BaCu4As3 (space group P4/mmm)
functional: r²SCAN
calculated band gap: 0.00 eV